Calculated properties

- BiSeI in Pnma, no. 62: HSEsol magnetic moment 0.00 μB per formula unit
- In8Al24SbP31 in R3m: r2SCANh magnetic moment 0.00 μB per formula unit
- Li$_2$MnCl$_4$ in I$\bar{4}$2m, no. 121: r2SCAN meta-GGA (remark: another spin order may be lower) magnetic moment 5.00 μB per formula unit
- Fe$_3$Co$_5$ in Pmm2, no. 25: DFT (PBEsol) (remark: doubtful; another spin order may be lower) magnetic moment 6.64 μB per formula unit
- TiAgCu in I4mm: AM05 magnetic moment 0.04 μB per formula unit
- K$_2$U$_3$Te$_4$O$_{18}$ in P$\bar{1}$, no. 2: r2SCAN+rVV10 magnetic moment 0.00 μB per formula unit
- LiTa$_2$N$_3$ in P3$_1$12, no. 151: r2SCAN meta-GGA magnetic moment 0.00 μB per formula unit
- Fe$_3$Al$_4$N$_5$ in C222, no. 21: r2SCAN meta-GGA magnetic moment 0.00 μB per formula unit